At the DFT-r2SCAN level, La2Tc2O9 (P-1) shows a magnetic moment of 0.00 μB/atom.
At the DFT-PBEsol level, Sc2GaAl (Fm-3m, No. 225) shows a magnetic moment of 0.00 μB/atom.
According to DFT-r2SCAN, FePd2Cu (I4/mmm) has a magnetic moment of 0.99 μB/atom.
At the DFT-r2SCAN level, Ca2Cu3AlGe4 (P-4m2, No. 115) shows a magnetic moment of 0.00 μB/atom.
At the HSE06+D3 level, Cu2GeSiHI3 (P3m1) shows a magnetic moment of 0.00 μB/atom.
At the DFT-r2SCAN level, Rb3YbF6 (P21/c, No. 14) shows a magnetic moment of 0.10 μB/atom.
At the DFT-r2SCAN level, Y2FeIr4Si3 (P-4m2, No. 115) shows a magnetic moment of 0.00 μB/atom.
At the r²SCAN+rVV10 level, NpPo (R-3m) shows a magnetic moment of 0.00 μB/atom.